First-principles data

Within r²SCAN+rVV10, Pmn21 Cu2ZnSiS4(010) on Fdd2 Sr3As4(010) is found to have a work of separation per unit area of 0.579 J m-2, a d_min (film–substrate) of 2.38 angstrom and an interface dipole of 0.788 eV.

Within r²SCAN+U, Cl6HgK2U (R3, No. 146) is found to have a calculated direct band gap of 1.66 eV and a calculated band gap including spin-orbit coupling of 1.59 eV.

Within r2SCAN meta-GGA, Sb5Sc6Te (C2/m, No. 12) is found to have a mean atomic volume of 25.4 Å3/atom.

a bilayer with LaOBr on top of PtO2 was studied in r²SCAN+rVV10 with HSE06 band edges (remark: this method failed a lab check: barrier for holes), where its hole barrier from the bottom layer into the top layer equals -0.303 eV.

When B2CaH4O6 (C2/c) is measured, the density is 2.54 g/cm³ (vimsite). B2CaH4O6 (C2/c, No. 15) was studied in r2SCAN meta-GGA, where its E above hull equals 1 meV atom⁻¹, its crystal binding energy relative to isolated atoms equals 5.21 eV per atom and its volumetric mass density equals 2.55 g/cm^3.

Within r2SCAN meta-GGA, AuCa5Pt4 (P4/mmm, No. 123) is found to have a mean atomic volume of 21.4 Å3/atom.

Ag4GeP10 (R3m, No. 160) (temp. 600 K) was studied in r2SCAN meta-GGA, where its phonon frequency at which cumulative κ_lat reaches 50% of the total equals 34 cm^-1 and its phonon frequency at which cumulative κ_lat reaches 90% of the total equals 131 cm^-1.

ordered K0.25Li0.75NiF3 (Im-3, No. 204) was studied in HSE06 hybrid DFT, where its maximum absolute local magnetic moment on Ni (atomic-sphere integration) equals 1.76 μB.